According to r²SCAN+SOC, Fe₃Pt [Pmmm] has an orbital moments (spins along a, Pt) of 0.102 μB.